Nb3AlC [Cmcm]; DFT (r2SCAN); elastic constant C11 305 GPa; elastic constant C12 173 GPa; elastic constant C13 142 GPa; elastic constant C22 275 GPa; elastic constant C23 106 GPa; elastic constant C33 374 GPa